Computed values

## rhombohedral lead niobate [R3m]
r2SCAN results
energy of the self-trapped electron level below the conduction band edge: 1.19 eV
EST (electron): 0.48 eV
E_CBM − E_level for an electron self-trapped on niobium: 1.19 eV

## Zn(NH3)CO3 [Pna21]
r2SCAN+rVV10 results
energy of the self-trapped electron level below the conduction band edge: 2.70 eV
EST (electron): 0.23 eV